Fe5Hf4Zr (P4/mmm) was studied in r²SCAN, where its logarithmic derivative of the magnetic moment with respect to volume equals 5.87 and its modulus of hydrostatic compression equals 145 GPa.